DFT results

Ti2AuC (Cmcm, #63); DFT-r2SCAN; conventional cell volume 219.8 Å³; number of atoms in the cell 16